DFT results

Measurements on Co3Si (phase not stated) find a band gap of 0 eV (metallic, no gap). Within PBEsol+DMFT at 600 K with a fixed double counting, paramagnetic, Co₃Si (space group Cmcm, no. 63) (double counting: fixed, bands: pbesol, kelvin: 600) is found to have a paramagnetic DMFT band gap of 0.0 eV, a mass enhancement m*/m from DFT+DMFT of 1.93, an electronic specific heat coefficient γ per formula unit from dynamical mean-field theory of 44.0 mJ/(mol K²), a largest screened local moment along one axis from paramagnetic DMFT of 0.79 Bohr magnetons and a largest DMFT instantaneous on-site magnetic moment (z component) of 1.58 Bohr magnetons.
BaLaPt2Zn2 (space group P-3m1) was studied in DFT-PBEsol, where its volume per atom equals 23.4 Å^3/atom.